DFT-r2SCAN predicts that fergusonite TbNbO₄ (at 300 K) has a κ_lat of 4.9 W/m-K, a lattice thermal conductivity κ_pure of isotopically pure material of 4.9 W/m-K, a κph with boundary scattering for 100 nm grains of 3.6 W/m-K, a lattice component of thermal diffusivity of 1.9 mm²/s, a ρc_v of 2.54 MJ/(m³ K) and a heat-capacity-weighted anharmonic phonon linewidth as a percentage of frequency of 2.4.

LAK gives Au6LiAgZn4 in I4/mmm (remark: doubtful: it includes the strain energy of another functional's geometry) a formation energy referenced to the P4/mmm phases of Au₃AgZn₂ and Au₃LiZn₂ of 5.939 meV/atom.

DFT (LDA) predicts that In3Al2NP4 in Cm has a computed Eg of 0.37 eV.

DFT-r2SCAN gives CsRbAu₂ in Amm2 a 5p-projected electron count per Cs site in the occupied bands of 6.0, a normalized first moment of the occupied Cs 5p projected density of states about the VBM of -9.49 eV, a 4p-projected electron count per Rb site in the occupied bands of 6.0, a normalized first moment of the occupied Rb 4p projected density of states about the VBM of -12.20 eV, a 5d-projected electron count per Au site in the occupied bands of 9.9 and a normalized first moment of the occupied Au 5d projected density of states about the VBM of -3.21 eV.